Al8Cu4Er (I4/mmm)
functional: r²SCAN
optical absorption per unit volume of a small spherical particle in water between 400 and 700 nm: 8.9 μm²/μm³
optical absorption per unit volume of a small spherical particle in water between 700 and 1350 nm: 3.3 μm²/μm³